First-principles data

r2SCAN meta-GGA run on V2O3(SO4)2 [P21/c] finished: bulk over shear modulus = 1.84, longitudinal sound speed = 5.29 km/s, transverse sound speed = 2.97 km/s, mean sound speed = 3.30 km/s, Debye temperature = 412 K, minimum lattice thermal conductivity = 1.1 W/(m K)
r2SCAN+U run on AsFeO6V [P42nm], at T = 600 K finished: lattice thermal conductivity within one 100 nm grain (a) = 5.0 W/(m K), lattice thermal conductivity within one 100 nm grain (b) = 5.0 W/(m K), lattice thermal conductivity within one 100 nm grain (c) = 5.4 W/(m K)
r2SCAN with HSE06 band edges run on Mg2(SeO3)F2 [Pnma], S on F's site finished: emission width at 300 K (electron capture at charge 0) = 0.63 eV
r2SCAN+rVV10 run on GaInNSr2 [P21/m] finished: plasma frequency = 3.36 eV, rms Fermi velocity = 5.58 ×10⁵ m/s, resistivity times mean free path = 27.7 ×10⁻¹⁶ Ω m², lowest plasma frequency = 0.78 eV, highest plasma frequency = 5.39 eV, resistivity times mean free path along best axis = 12.0 ×10⁻¹⁶ Ω m²
r2SCAN meta-GGA run on CaCuSn3 [Cmmm] finished: volume = 25.0 Å³/atom
r2SCAN meta-GGA run on CN2S2Y6 [C2/m] finished: shear modulus = 71.0 GPa, Young's modulus = 174 GPa, Poisson ratio = 0.22, density = 5.05 g/cm³, hydrostatic bulk modulus = 105 GPa, universal anisotropy index = 0.08
LAK run on ordered Ge0.75Si0.25 [P-4m2] finished: electron effective mass = 0.13 m_e
DFT (PBEsol) run on Mg2Rh3Sb [R-3m], (11-23) surface plane finished: surface energy = 1.35 J/m2
HSE12s run on SrLuZn2Si2 [P-3m1] finished: computed band gap = 0.00 eV
DFT-LDA run on Ca2InPt [P4/mmm] finished: density of states within about 0.2 eV of the Fermi level = 0.476 states/eV per atom
DFT (PBEsol) run on Heusler HfPd2Sn [Fm-3m], (110) surface plane, thickness t = 6.9 Å finished: work function = 4.34 eV
r2SCAN meta-GGA run on fcc gold [Fm-3m], diffusion of the Si_Au-Vac_Au complex finished: migration barrier (in all three dimensions) = 0.08 eV, top of the highest hop in which the guest moves = 0.05 eV, activation energy of diffusion = 0.24 eV, vacancy formation energy = 0.46 eV, solute-vacancy binding energy (positive if they attract) = 0.31 eV
r2SCAN+rVV10 shifted to the HSE06 gap run on Gd2PoS2 [P-3m1] finished: refractive index at long wavelengths = 2.74, electronic permittivity = 7.53, refractive index at 589 nm = 3.03, birefringence at long wavelengths = 0.006, birefringence at 589 nm = 0.028, onset of direct absorption at 1 per μm = 2.62 eV
rSCAN run on ordered CaAl1.5Ga2.5 [Amm2], (010)-plane biaxial strain: +3% finished: density of states within about 0.2 eV of the Fermi level = 0.211 states/eV per atom
HISS run on PbSnTi6 [Amm2] finished: density of states within about 0.4 eV of the Fermi level = 0.648 states/eV per atom, energy of mixing from Ti3Sn and Ti3Pb in the Cmcm structure = 1.597 meV/atom
r2SCAN+rVV10 run on LiRbSe4U2 [Cmcm] finished: site moments (U) = 2.63 μB
r2SCAN meta-GGA run on CuHfY [I4/mmm] finished: mean Bader charge (Y) = 1.44 e, mean Bader charge (Hf) = 0.67 e, mean Bader charge (Cu) = -2.10 e
r2SCAN+rVV10 shifted to the HSE06 gap run on Rb5AgP2 [P63/mmc] finished: computed onset above band gap = 0.83 eV, onset of direct absorption at 10 per μm = 2.07 eV, direct absorption at 589 nm = 11 per μm, efficiency of an ideal solar cell 0.5 μm thick by direct absorption = 14.6 %
r2SCAN with HSE06 band edges run on Al2Ba3F12 [Pnnm], Si_Al center finished: transition level above valence band (+1/-1) = 7.01 eV, transition level below conduction band (+1/-1) = 2.20 eV
r2SCAN meta-GGA run on BBa2BrO3 [P-3m1] finished: strongest infrared line = 1208 cm-1, strongest infrared line's intensity = 3067 km/mol, total infrared intensity = 4561 km/mol, highest polar longitudinal frequency = 1278 cm-1
DFT (PBEsol) run on Nb3AlC2 [P63/mmc] finished: density = 6.91 g/cm³, energy above competing phases = -11 meV/atom, states at Fermi level = 0.28 per eV per atom
r2SCAN+rVV10 run on GeSSe2Th4 [P2/m] finished: states at Fermi level with spin-orbit coupling = 0.62 per eV per atom
r2SCAN meta-GGA run on ClCsF3Sb [I-42m], (100) surface plane, top layer 2 F, then Sb2Cl, half a layer of F, half a layer of F and Cs4Cl2, from the bulk band edges finished: surface electron affinity = 3.48 eV
r2SCAN meta-GGA run on Sr2PdAl7 [P-4m2] finished: shear modulus = 31.2 GPa, Young's modulus = 80.6 GPa, Poisson ratio = 0.29, density = 3.64 g/cm³, hydrostatic bulk modulus = 63.7 GPa, universal anisotropy index = 0.06
r2SCAN+rVV10 run on Fr2S2SeV [C2/m] finished: formation energy = -1.34 eV/atom
r2SCAN+rVV10 run on STeZr [C2/m] finished: states at Fermi level with spin-orbit coupling = 0.06 per eV per atom
r2SCAN meta-GGA run on Gd2Ge5Ru3 [Ibam] finished: plasma frequency = 1.33 eV, rms Fermi velocity = 3.14 ×10⁵ m/s, resistivity times mean free path = 94.8 ×10⁻¹⁶ Ω m², lowest plasma frequency = 0.79 eV, highest plasma frequency = 1.80 eV, resistivity times mean free path along best axis = 57.9 ×10⁻¹⁶ Ω m²
HSE06 hybrid DFT run on CaNi4O8 [R-3m] (remark: doubtful: it includes the strain energy of another functional's geometry) finished: formation energy = -1.28 eV/atom
r2SCAN meta-GGA run on AgTl2GaF6 [P-3m1] finished: lowest optical phonon at the zone centre (negative if imaginary) = 35.89 cm⁻¹, mean electronic relative permittivity = 2.776, long-wavelength refractive index (mean over directions) = 1.666, birefringence (extraordinary less ordinary index) = -0.031
r2SCAN meta-GGA run on brownmillerite-type In2O5Sr2, uniaxially strained by +2% along [001], zero transverse strain (remark: without LO-TO splitting) finished: highest zone-center phonon = 664 cm-1
r2SCAN meta-GGA run on BaMgS3Zn [Cmcm] finished: bulk modulus = 52 GPa
r2SCAN meta-GGA run on FeGa3Sc3Sn2 [P-62m] (remark: The state that began with all its spins parallel has lost its moments, and lies 38 meV per spin above this order in r2SCAN, which is far less than parallel spins do in the model. So its spins don't follow the model, and none of these values can be relied on) finished: Curie Weiss temperature = -627 K